* amorphous O0.6364La0.1818Si0.1818, silicon on the oxygen site, mean over sites: hybrid DFT (HSE06) (remark: this method missed its lab check; a learned potential made the glass; often inside a band) ε_vert(0→-1) − E_VBM 6.04 eV, E_CBM − ε_vert(0→-1) -0.32 eV